Simulation summary

crystal  symmetry  theory  result
B2 PdZn  Pm3̄m  r2SCAN  unit-cell volume 27.84 Å³; number of atoms in the cell 2; volume per atom 13.92 Å³
GaTi6N4  Cmcm  r2SCAN  unit-cell volume 497.2 Å³; number of formula units Z 4
NiO₆P₂  C2/c  r2SCAN+U  unit-cell volume (72 atoms) 832.3 Å³
Ba₂BrClO₂Zn  I4mm  PBEsol  unit-cell volume 289.6 Å³; number of formula units Z 2
La2SOTe  I-4m2  PBEsol  unit-cell volume (Z = 2) 255.7 Å³
CGa₃N₃Si  Pm  r2SCAN  unit-cell volume 88.24 Å³; number of formula units Z 1; volume per atom 11.03 Å³
Au₃Ga₅Sc₂  Ibam  r2SCAN  unit-cell volume (40 atoms) 731.2 Å³
AsP₃Si₂Zn₂  C2  PBEsol  unit-cell volume (16 atoms) 309.0 Å³; volume per atom 19.31 Å³
Cu₂La₂Ru  Cmcm  r2SCAN  unit-cell volume (Z = 4) 437.4 Å³
AgCu₃O₂  R3̄m  MACE-MPA-0 (machine-learned potential)  unit-cell volume (hexagonal axes) 261.7 Å³; number of atoms in the cell 18; volume per atom 14.54 Å³
AsGePZn  Cc  LDA  unit-cell volume 326.6 Å³; number of atoms in the cell 16
AuHf₄In₃  I4/mmm  r2SCAN  unit-cell volume (Z = 2) 329.4 Å³
B32 GaLi  -  PBE  unit-cell volume 245.3 Å³; number of formula units Z 8
wurtzite InP  P6₃mc  HSE06  unit-cell volume 102.8 Å³; number of formula units Z 2
AlO₃Y  R3̄  PBE  unit-cell volume (hexagonal axes) 346.2 Å³; number of formula units Z 6; volume per atom 11.54 Å³
Cs2UO4  Cmmm  r2SCAN  unit-cell volume 377.7 Å³; number of formula units Z 2